1. MgIn2Po4 (space group I-4, no. 82), neutral In vacancy (V_In) (site 2 of 2), 35-atom cell, from the pure elements: GGA-PBEsol ΔEf 1.9 eV
2. ZrTi3Fe4 (space group P4/mmm), neutral Ti vacancy (site 3 of 3), 32-atom cell, from the pure elements: GGA-PBEsol ΔEf 4.3 eV
3. LaRh2P2 (space group P3_221, no. 154), neutral H interstitial (H_i), 30-atom cell, from the pure elements: OFR2 (remark: doubtful: it includes the strain energy of another functional's geometry) ΔEf 0.4 eV
4. K5Ba3Bi4Hf4O24 (space group P-43m), neutral O vacancy, O-rich: r²SCAN ΔEf 0.2 eV
5. NaBe4As3 (space group P4/mmm, no. 123), neutral H interstitial (H_i), 64-atom cell, from the pure elements: PET-OMat-S (machine-learned potential) ΔEf 2.2 eV
6. In2AsP (space group P-4m2), neutral As vacancy, As-rich: r²SCAN+rVV10 ΔEf 2.9 eV
7. Ta2WVS8 (space group Pmm2), neutral F interstitial, 24-atom cell, from the pure elements: r²SCAN+D3(BJ) (remark: doubtful: it includes the strain energy of another functional's geometry) ΔEf -1.4 eV
8. TiPt2Al (space group P4/mmm, no. 123), neutral Al vacancy (V_Al), 32-atom cell, from the pure elements: MACE-MPA-0 (machine-learned potential) ΔEf 1.6 eV
9. SrZnSb2 (space group P4/nmm, no. 129), neutral Sb vacancy (V_Sb) (8-fold site), 32-atom cell, from the pure elements: PET-OMat-S (machine-learned potential) ΔEf 1.3 eV
10. AgCdInSe3 (space group Cc, no. 9), neutral Ag vacancy (V_Ag), Ag-rich: r²SCAN+rVV10 ΔEf 0.7 eV
11. Cs6Cu12ScTi2Mo2ReTe8Se12S4 (space group Pm), neutral Cu vacancy, Cu-rich: r²SCAN ΔEf 0.7 eV
12. RbNa2Au3Bi2 (space group R-3m), neutral Na vacancy, 32-atom cell, from the pure elements: HSE (remark: doubtful: it includes the strain energy of another functional's geometry) ΔEf 1.5 eV
13. Nd2O2Se (space group P-3m1), neutral Nd vacancy, Nd-rich: r²SCAN ΔEf 10.7 eV
14. tephroite (manganese(II) orthosilicate), neutral O vacancy (V_O), site 4c at 0.05 0.25 0.71, O-rich: r²SCAN+U ΔEf 5.8 eV
15. Ta6VFe (space group I4/mmm), neutral Fe vacancy, 32-atom cell, from the pure elements: HSE (remark: doubtful: it includes the strain energy of another functional's geometry) ΔEf 2.4 eV
16. Zr5In3 (space group P6_3/mcm, no. 193), neutral Zr self-interstitial (Zr_i), 32-atom cell, Zr-rich: GGA-PBEsol ΔEf 0.9 eV
17. Ge7S2Se3Te2 (space group Cm, no. 8), neutral S antisite on the Te site (S_Te) (site 2 of 2), 42-atom cell, from the pure elements: HSE (remark: doubtful: it includes the strain energy of another functional's geometry) ΔEf -0.2 eV
18. In2Ga2AlAs5 (space group I-4m2), neutral As-on-In antisite, 30-atom cell, from the pure elements: PET-OMat-S (machine-learned potential) ΔEf 1.5 eV
19. Nb3SiN (space group Cmcm), neutral N vacancy, 30-atom cell, from the pure elements: r²SCAN+SOC (remark: doubtful: it includes the strain energy of another functional's geometry) ΔEf 2.4 eV
20. In7P2As4Sb (space group R3m, no. 160), neutral In vacancy (V_In) (site 1 of 7), 42-atom cell, from the pure elements: LDA (remark: doubtful: it includes the strain energy of another functional's geometry) ΔEf 4.1 eV
21. Pr2NiGa12 (space group P4/nbm, no. 125), neutral Ni vacancy (V_Ni), Ni-rich: r²SCAN ΔEf 1.7 eV
22. Nb2Ru3Al (space group P4/mmm, no. 123), neutral Ru vacancy (V_Ru) (8-fold site), 24-atom cell, from the pure elements: rVV10 ΔEf 1.4 eV
23. VPt4SSe9 (space group P3m1), neutral Pt-on-Se antisite (site 9 of 9), 45-atom cell, from the pure elements: rVV10 ΔEf 0.9 eV
24. LaSeCl (space group Pnma, no. 62), neutral Cl self-interstitial (Cl_i), 24-atom cell, from the pure elements: GGA-PBEsol ΔEf 1.7 eV
25. ScPd2Ag (space group P4/mmm, no. 123), neutral Pd antisite on the Ag site (Pd_Ag), 32-atom cell, from the pure elements: r²SCAN ΔEf -1.3 eV
26. K2FeCuC6N6 (space group P-1, no. 2), neutral N vacancy (V_N) (site 3 of 3), 32-atom cell, from the pure elements: HSE (remark: doubtful: it includes the strain energy of another functional's geometry) ΔEf 4.2 eV
27. La2Pt4ZnGa3 (space group P-4m2, no. 115), neutral Pt vacancy (V_Pt) (site 3 of 3), 30-atom cell, from the pure elements: HSE (remark: doubtful: it includes the strain energy of another functional's geometry) ΔEf 2.4 eV
28. Y3PtAl3Ge2 (space group P-62m, no. 189), neutral Al antisite on the Ge site (Al_Ge), 27-atom cell, from the pure elements: HSE (remark: doubtful: it includes the strain energy of another functional's geometry) ΔEf 0.6 eV
29. Ba2ScO4 (space group I4/mmm, no. 139), neutral Ba vacancy (V_Ba), Ba-rich: r²SCAN ΔEf 7.3 eV
30. Mg4Bi3 (space group I-43d, no. 220), neutral Bi vacancy (V_Bi), 28-atom cell, Bi-rich: r²SCAN+SOC (remark: doubtful: it includes the strain energy of another functional's geometry) ΔEf 0.7 eV
31. Ba4Nb2O9 (space group P6_3/m, no. 176), neutral Nb vacancy (V_Nb), Nb-rich: r²SCAN ΔEf 13.4 eV
32. NdNiGa2 (space group Cmmm, no. 65), neutral Ni vacancy (V_Ni), Ni-rich: r²SCAN ΔEf 1.5 eV